Formula  Symmetry  Functional  Magnitude of CQ(Zn) [MHz]  Highest NQR transition frequency for Zn [MHz]  B-site Vzz [×10²¹ V/m²]  Electric field gradient asymmetry η at the boron nucleus  Magnitude of CQ(B) [MHz]  Highest NQR transition frequency for B [MHz]
KZn(BH₄)Cl₂  P2₁/m, no. 11  r²SCAN  28.9  8.47  -1.12  0.09  1.10  0.548